r2SCAN predicts that monoclinic Nb3Se5Cl7 (P21/m, monoclinic) has a formation energy from the elements of -1.21 eV per atom.
r2SCAN+rVV10 predicts that monoclinic Na2HgS2 (P21/c, monoclinic) has a crystal density of 4.30 g/cc, an energy relative to competing phases of 22 meV/atom and a cohesive energy E_c of 2.73 eV per atom.
r2SCAN predicts that V3Ir on amorphous HfO2 (remark: a learned potential made the glass) has a work function of the metal surface exposed by separating the interface of 3.935 eV and an unrelaxed work of separation of 3.433 J/m^2.